Simulation summary

With hybrid DFT (HSE06), we obtain for Cl2IZr [Cmcm, #63] a sizes of the largest moments within atomic spheres (Zr) of 0.23 μB.

Calculations on Mg30CdZnO32 [P4/mmm] with DFT (r2SCAN) yield a percent change of axes for 1 percent of volume (a) of 0.33 and a percent change of axes for 1 percent of volume (c) of 0.34.

Calculations on the (221) surface of CaRe2O8 [P213] with DFT (r2SCAN) yield a surface energy of 0.28 J/m2.

With DFT (r2SCAN), we obtain for AlAsNi6 [P4/mmm, #123] a net moment of 0.00 μB/atom.